Computed values

crystal & symmetry & method & result \\
\hline
ZnAgHf & P4/nmm, tetragonal & OFR2 & volume of the conventional unit cell (Z = 2) 103.9 Å³; volume per atom 17.32 Å³ \\
ZrCl$_{3}$ & P6$_{3}$/mcm, hexagonal & rev-vdW-DF2 & volume of the conventional unit cell (Z = 2) 211.5 Å³ \\
AlNaTe$_{2}$ & I4/mcm, tetragonal & r2SCAN+rVV10 & volume of the conventional unit cell (Z = 4) 458.7 Å³ \\
Ta$_{2}$Zr$_{4}$C$_{5}$ & C2/m, monoclinic & MACE-MPA-0 (machine-learned potential) & volume of the conventional unit cell (22 atoms) 295.5 Å³ \\
Ni$_{4}$ZrSb & F$\bar{4}$3m, cubic & PET-OMat-S (machine-learned potential) & volume of the conventional unit cell (24 atoms) 334.3 Å³; volume per atom 13.93 Å³ \\
GaNi$_{15}$Ge$_{4}$ & P4/mmm, tetragonal & r2SCAN & volume of the conventional unit cell 220.6 Å³; number of atoms in the cell 20 \\
SnTiSr$_{2}$O$_{6}$ & Fm$\bar{3}$m, cubic & PET-MAD-S 1.6 (machine-learned potential) & volume of the conventional unit cell (40 atoms) 506.9 Å³ \\
Zn$_{2}$PdRu & Fm$\bar{3}$m, cubic & MACE-MPA-0 (machine-learned potential) & volume of the conventional unit cell (16 atoms) 226.2 Å³; volume per atom 14.14 Å³ \\
SnBa$_{4}$Br$_{10}$ & I4/m, tetragonal & PBEsol & volume of the conventional unit cell 1068 Å³; number of formula units Z 2 \\
Pt3RhCu2Al6 & I4mm & PBEsol & volume of the conventional unit cell 328.7 Å³; number of formula units Z 2; volume per atom 13.70 Å³ \\
Au4In3Sn & I4/mmm & r2SCAN & volume of the conventional unit cell 367.4 Å³; number of atoms in the cell 16 \\
MnMgSeTe & Pmm2, orthorhombic & LDA & volume of the conventional unit cell (4 atoms) 109.2 Å³ \\
antifluorite Na$_{2}$S & - & PET-OMat-S (machine-learned potential) & volume of the conventional unit cell (12 atoms) 283.3 Å³ \\
Ru2MnGe & Fm-3m & r2SCAN+rVV10 & volume of the conventional unit cell (Z = 4) 211.0 Å³ \\
PtAu2 & P-3m1 & PBEsol & volume of the conventional unit cell 48.78 Å³; number of formula units Z 1 \\
Zn$_{5}$V$_{4}$ & I4/mmm, tetragonal & PBE & volume of the conventional unit cell 247.5 Å³; number of atoms in the cell 18 \\
ZnAu$_{2}$Ba$_{3}$ & Pnma, orthorhombic & r2SCAN & volume of the conventional unit cell 832.6 Å³; number of atoms in the cell 24 \\
Al4Ir2CoNi & C2/m & PBEsol & volume of the conventional unit cell 201.7 Å³; number of atoms in the cell 16; volume per atom 12.61 Å³ \\
Zr$_{3}$La$_{4}$O$_{12}$ & R$\bar{3}$, rhombohedral & PBE & volume of the conventional unit cell (hexagonal axes) 800.9 Å³; number of formula units Z 3 \\
Mo$_{3}$VTe$_{2}$S$_{6}$ & Pm, monoclinic & LDA & volume of the conventional unit cell (12 atoms) 224.7 Å³ \\
Bi$_{2}$AgRbO$_{4}$ & P$\bar{3}$m1, trigonal & r2SCAN & volume of the conventional unit cell 148.2 Å³; number of formula units Z 1 \\
Cu$_{4}$Dy$_{4}$K$_{2}$S$_{9}$ & C2/m, monoclinic & r2SCAN+rVV10 & volume of the conventional unit cell (Z = 2) 789.3 Å³; volume per atom 20.77 Å³ \\
CdSn$_{5}$S$_{6}$ & C2/m, monoclinic & r2SCAN & volume of the conventional unit cell (Z = 2) 581.3 Å³ \\
europium iron garnet (Fe$_{5}$Eu$_{3}$O$_{12}$) & - & r2SCAN & volume of the conventional unit cell 1944 Å³; number of atoms in the cell 160 \\